Simulation summary

LDA+U gives EuMoCoP₂ (space group No. 119) (remark: another spin order may be lower) a net moment of 7.03 μB/formula unit.